LaPtSb [No. 194] / r2SCAN / volume of the conventional unit cell: 153.3 Å³ / number of formula units Z: 2 / volume per atom: 25.55 Å³
Li$_2$HfI$_6$ [No. 146] / r²SCAN+rVV10 / volume of the conventional unit cell (hexagonal axes, Z = 3): 916.1 Å³
IrNi5Cu2Al8 [Cmmm] / PBE / volume of the conventional unit cell (32 atoms): 403.2 Å³
NbO$_2$ [No. 62] / SevenNet-l3i5 (machine-learned potential) / volume of the conventional unit cell: 158.7 Å³ / number of formula units Z: 4 / volume per atom: 13.23 Å³